CHCl₃ (trichloromethane) (space group P6₃), under 3 GPa
functional: r2SCAN+D3(BJ)
remark: doubtful
hole mass (harmonic mean over directions): 2.943 m_e

Sr₃CaZr₄O₁₂ (space group P4̄2m)
functional: TM
remark: doubtful
hole mass (harmonic mean over directions): 1.091 m_e

alpha-copper(I) gallium oxide
functional: HSE
hole mass (harmonic mean over directions): 2.504 m_e

ScGaAl₂N₄ (space group Pmm2)
functional: GGA-PBEsol
remark: doubtful
hole mass (harmonic mean over directions): 0.899 m_e

CsOsF₆ (caesium hexafluoroosmate(V)) (space group R3̄m)
functional: GGA-PBEsol
remark: doubtful
hole mass (harmonic mean over directions): 9.192 m_e

ordered ZnSe₀.₅S₀.₅ (space group P4̄m2)
functional: MVS
hole mass (harmonic mean over directions): 0.437 m_e

InAu₃O₆ (space group P1̄)
functional: SCAN+rVV10
hole mass (harmonic mean over directions): 1.681 m_e

Pb₄MgSe₃S₂ (space group P1)
functional: GGA-PBEsol
hole mass (harmonic mean over directions): 0.226 m_e
energy of mixing from Pb4MgS5 and Pb4MgSe5 in the I4 structure: 2.685 meV/atom